Within DFT (r2SCAN), cubic Sn4Cu3CaO12 (space group Im-3) (start: r²SCAN) is found to have a starting DFT (r2SCAN) gap for G0W0 of 1.73 eV.